DFT results

[DFT (r2SCAN)] HfPtGa5 (P4/mmm): unit cell volume (Z = 1) = 120.3 Å³
[DFT (PBEsol)] Mn2P (P4/nmm) (remark: not the ground state): unit-cell volume = 68.16 Å³, number of atoms in the cell = 6
[DFT (r2SCAN)] HfZrAl (Pm): unit cell volume = 124.0 Å³, number of formula units Z = 2, volume per atom = 20.66 Å³
[DFT (r2SCAN)] ScAuSn (P63mc): unit cell volume (Z = 2) = 128.8 Å³
[DFT (r2SCAN)] CrB-type ScSi: conventional cell volume = 144.6 Å³, number of formula units Z = 4, volume per atom = 18.08 Å³
[HISS] B2 CoFe (Pm-3m): cell volume (2 atoms) = 23.61 Å³
[SevenNet-0 (machine-learned potential)] Ru2Co3Ni2 (R3m) (remark: not the ground state): volume of the unit cell (hexagonal axes, 21 atoms) = 251.7 Å³, volume per atom = 11.99 Å³
[DFT (r2SCAN)] Li3Ce2ScSe6 (C2/m): volume of the conventional unit cell = 575.8 Å³, number of atoms in the cell = 24
[PET-OMat-S (machine-learned potential)] C4H12Cl2CoN20 (P4nc): unit-cell volume = 818.4 Å³, number of formula units Z = 2, volume per atom = 10.49 Å³
[DFT (PBE)] Zr4FeOsB4 (Pmm2): volume of the conventional unit cell = 129.9 Å³, number of atoms in the cell = 10
[r²SCAN+U] PbAc2MnO6 (Fm-3m): cell volume V = 580.4 Å³, number of atoms in the cell = 40
[PET-OMat-S (machine-learned potential)] Cd2SeTe (P3m1): volume of the unit cell = 132.2 Å³, number of formula units Z = 1
[PBE+D3(BJ)] Sc2SeTe2 (R3m): unit cell volume (hexagonal axes) = 404.0 Å³, number of formula units Z = 3
[DFT (r2SCAN)] TiMoSi4 (C2/m): unit cell volume (12 atoms) = 164.3 Å³, volume per atom = 13.69 Å³
[DFT (PBEsol)] Pb3Cd2S5 (R-3m): unit cell volume (hexagonal axes) = 695.1 Å³, number of formula units Z = 3
[DFT (r2SCAN)] Zr36Ni11SnN12 (Pmm2): unit cell volume = 981.6 Å³, number of formula units Z = 1
[PET-OMat-S (machine-learned potential)] Sn4PbAs2 (P1): cell volume V (Z = 2) = 443.2 Å³
[DFT (PBEsol)] MgLi2SnS4 (I-42m): volume of the unit cell = 347.8 Å³, number of atoms in the cell = 16
[DFT (r2SCAN)] LaCe2GeN5 (I4/mcm): unit cell volume (36 atoms) = 501.5 Å³
[DFT (r2SCAN)] Rb2PdAgF6 (Fm-3m): unit-cell volume = 652.0 Å³, number of atoms in the cell = 40, volume per atom = 16.30 Å³
[optB88-vdW] ScAuS2 (P3m1): unit-cell volume = 83.13 Å³, number of formula units Z = 1, volume per atom = 20.78 Å³
[EAM (force field)] MgPd4Au4 (I4/mmm): unit cell volume = 293.5 Å³, number of formula units Z = 2
[DFT (PBEsol)] ZnTa2Se6 (P42/mnm): conventional cell volume (18 atoms) = 410.6 Å³
[DFT (PBE)] NaCuAs (P63/mmc): cell volume V (Z = 2) = 127.3 Å³